[HSE06] half-Heusler ZrPtSn: calculated least direct gap = 2.15 eV, calculated band gap with spin-orbit coupling = 1.18 eV, calculated least direct gap with spin-orbit coupling = 2.19 eV
[r²SCAN+U] Mn2TiV3(PO4)6 (space group P1): calculated least direct gap = 0.46 eV